Calculated properties

Task: estimate the PET-OMat-S (machine-learned potential) result for trigonal Ga2InNAs2 (P3m1).
Answer: unit cell volume (Z = 1) 128.1 Å³

Q: What does PET-OMat-S (machine-learned potential) give for rhombohedral Nb3BeTa2 (R-3m)?
A: The unit cell volume (hexagonal axes, Z = 3) is 308.3 Å³.